Simulation summary

We ran GGA-PBEsol on Ga2Al5N7 (R3m) and found that its cell volume V (hexagonal axes) is 451.1 Å³ and its number of formula units Z is 3.
When VCu$_{3}$P$_{2}$ (P2$_{1}$/m) is calculated with r2SCAN+rVV10, the volume of the conventional unit cell is 156.6 Å³ and the number of formula units Z is 2.
We ran r²SCAN on Zr$_{3}$CuGa$_{3}$ (C2/m) and found that its cell volume V (Z = 4) is 504.6 Å³.
When Nb$_{2}$Ti$_{4}$Cu$_{3}$ (P-3m1) is calculated with SevenNet-l3i5 (machine-learned potential), the volume of the unit cell is 139.5 Å³, the number of formula units Z is 1 and the volume per atom is 15.49 Å³.
When In3Al2N4As (Cm) is calculated with PET-OMAD-S (machine-learned potential), the volume of the unit cell is 311.3 Å³ and the number of formula units Z is 2.
When V$_{3}$Se$_{5}$ (P-1) is calculated with r2SCAN+rVV10, the volume of the unit cell is 641.6 Å³ and the number of formula units Z is 4.
We ran GGA-PBEsol on Na$_{2}$Li$_{2}$TaNb$_{3}$Te$_{8}$ (Cm) and found that its unit-cell volume (32 atoms) is 746.6 Å³.
We ran vdW-DF-cx on Ag3SCl (R3) and found that its cell volume V (hexagonal axes, Z = 3) is 318.9 Å³ and its volume per atom is 21.26 Å³.
We ran PET-OMat-S (machine-learned potential) on Cd$_{2}$MgZnSe$_{4}$ (Pm) and found that its conventional cell volume is 219.9 Å³ and its number of formula units Z is 1.
When FeGa$_{2}$Sn (Pnma) is calculated with r²SCAN, the cell volume V (Z = 4) is 267.7 Å³ and the volume per atom is 16.73 Å³.
We ran r2SCAN+rVV10 on Cu$_{3}$PS$_{4}$ (copper thiophosphate) (Pmn2$_{1}$) and found that its unit cell volume is 270.9 Å³ and its number of formula units Z is 2.
We ran PET-OMat-S (machine-learned potential) on Zr$_{2}$WAu (Fm-3m) and found that its cell volume is 308.6 Å³ and its number of formula units Z is 4.
When YCo(BO3)2 (P2/c) is calculated with r2SCAN+U, the unit-cell volume is 207.2 Å³ and the number of formula units Z is 2.
When Nb8Co4SnSb3 (Cm) is calculated with r²SCAN, the cell volume V (Z = 2) is 562.3 Å³ and the volume per atom is 17.57 Å³.
When Ba$_{2}$CaWO$_{6}$ (barium calcium tungstate) (C2/m) is calculated with GGA-PBEsol, the cell volume is 292.3 Å³ and the number of atoms in the cell is 20.
We ran r2SCAN+D3 on 3R-copper aluminum oxide and found that its conventional cell volume (hexagonal axes) is 117.4 Å³, its number of formula units Z is 3 and its volume per atom is 9.780 Å³.
When ScNbSn (P4/nmm) is calculated with HISS+SOC, the unit cell volume (6 atoms) is 128.9 Å³.
We ran PET-MAD-S 1.6 (machine-learned potential) on NbPb2 (Fddd) and found that its volume of the conventional unit cell (48 atoms) is 1163 Å³.
When NbZrTa$_{2}$Si$_{2}$ (Fmm2) is calculated with PET-MAD-S 1.6 (machine-learned potential), the cell volume (24 atoms) is 403.3 Å³ and the volume per atom is 16.80 Å³.
We ran GGA-PBEsol on hexagonal diamond tin (P6$_{3}$/mmc) and found that its cell volume (4 atoms) is 139.3 Å³.
We ran r2SCAN+D4 on Na$_{2}$AgAl$_{3}$O$_{6}$ (C2/m) and found that its cell volume is 234.2 Å³ and its number of formula units Z is 2.
When In2SnO5 (Pnma) is calculated with SevenNet-l3i5 (machine-learned potential), the cell volume V is 477.5 Å³ and the number of atoms in the cell is 32.
We ran PET-OMat-S (machine-learned potential) on Ca2TiCrO6 (P4/mmm) and found that its unit cell volume is 113.9 Å³ and its number of formula units Z is 1.
We ran OFR2 on YTiB4 (P6/mmm) and found that its unit cell volume is 60.76 Å³ and its number of atoms in the cell is 6.